First-principles data

Q: What does r2SCAN+rVV10 give for triclinic RbMnP$_2$Se$_7$ in P1, #1?
A: The magnetic moment is 4.00 μB per formula unit.

Q: What does DFT-r2SCAN give for monoclinic Hf$_5$ZrS$_8$ in Cm, #8?
A: The magnetic moment is 0.00 μB per formula unit.

Task: estimate the DFT-PBEsol result for orthorhombic MnCoP in Pnma, #62.
Answer: magnetic moment 2.70 μB per formula unit

Task: estimate the r2SCAN+rVV10 result for trigonal CsHf$_3$Sb$_2$ in P$\bar{3}$m1, #164.
Answer: magnetic moment 0.00 μB per formula unit

Task: estimate the DFT-r2SCAN result for hexagonal Sc$_3$TeSe in P6$_3$mc, #186 (remark: the magnetic order is undecided).
Answer: magnetic moment 0.00 μB per formula unit

Q: What does DFT-r2SCAN give for hexagonal YMgGa in P$\bar{6}$2m, #189?
A: The magnetic moment is 0.00 μB per formula unit.

Q: What does DFT-r2SCAN give for cubic perovskite BaFeO$_3$?
A: The magnetic moment is 3.97 μB per formula unit.

Q: What does PW91 give for MnVP2 in P-3m1 (remark: other calculations of this phase find no net moment)?
A: The magnetic moment is 1.52 μB per formula unit.

Task: estimate the RPBE result for filled skutterudite SrFe$_4$Sb$_{12}$ (remark: other calculations of this phase find no net moment).
Answer: magnetic moment 1.91 μB per formula unit

Task: estimate the DFT-r2SCAN result for triclinic Ca$_3$ScAlSb$_4$ in P1, #1.
Answer: magnetic moment 0.00 μB per formula unit

Task: estimate the rVV10 result for VHf2Se6 in P-31m (remark: another spin order may be lower).
Answer: magnetic moment 1.15 μB per formula unit

Task: estimate the r2SCAN+rVV10 result for tetragonal Ga$_4$Bi$_3$As in I$\bar{4}$2m, #121.
Answer: magnetic moment 0.00 μB per formula unit

Q: What does revPBE give for cubic ZnMn$_2$Se$_4$ in Fd$\bar{3}$m, #227?
A: The magnetic moment is 7.93 μB per formula unit.

Q: What does DFT-PBE give for CaSnO2(OH)2 in P21/c?
A: The magnetic moment is 0.00 μB per formula unit.

Q: What does DFT-r2SCAN give for InAl4Sb5 in Imm2?
A: The magnetic moment is 0.00 μB per formula unit.

Task: estimate the SOGGA result for CoNiCu2 in P-6m2.
Answer: magnetic moment 1.75 μB per formula unit

Q: What does DFT-r2SCAN give for orthorhombic La$_3$AmO$_7$ in Cmcm, #63?
A: The magnetic moment is 4.00 μB per formula unit.

Task: estimate the MS2 result for cubic MnAs in F$\bar{4}$3m, #216.
Answer: magnetic moment 3.83 μB per formula unit

Task: estimate the DFT-PBEsol result for IrNiCu in P3m1 (remark: another spin order may be lower).
Answer: magnetic moment 0.57 μB per formula unit

Task: estimate the DFT-r2SCAN result for orthorhombic Y$_2$GaS in Cmcm, #63.
Answer: magnetic moment 0.00 μB per formula unit

Q: What does r2SCAN+rVV10 give for tetragonal KWN$_2$ in I$\bar{4}$2d, #122?
A: The magnetic moment is 0.00 μB per formula unit.

Q: What does DFT-PBEsol give for orthorhombic YbRuO$_3$ in Pnma, #62 (remark: doubtful; another spin order may be lower)?
A: The magnetic moment is 1.83 μB per formula unit.

Task: estimate the DFT-r2SCAN result for orthorhombic Na$_2$CaBi$_2$Nb$_4$O$_{15}$ in Cmc2$_1$, #36.
Answer: magnetic moment 0.00 μB per formula unit

Task: estimate the r2SCAN+rVV10 result for RbSb in P21/c.
Answer: magnetic moment 0.00 μB per formula unit